| formula | symmetry | system | method | result |
|---|---|---|---|---|
| MgZn2(SO4)3 | I-4 | - | r²SCAN | density 2.64 g/cm³; energy relative to competing phases 32 meV atom⁻¹; E_coh 4.37 eV/atom |
| CuScO2 | Pnnm | no spin | r²SCAN | density 5.19 g/cm³; E_coh 5.76 eV/atom |
| ZnGeBr2F2 | C2 | - | r2SCAN+rVV10 | density 3.85 g/cm³; E_coh 3.29 eV/atom |
| Re2CoRuOs4 | Amm2 | - | r²SCAN | density 19.70 g/cm³; energy relative to competing phases 41 meV atom⁻¹; E_coh 7.36 eV/atom; density of states at the Fermi level 0.43 per eV per atom |